DFT results

| formula | space group | method | computed energy gap [eV] |
|---|---|---|---|
| CaAcGaO4 | I4mm | HISS+SOC | 5.45 |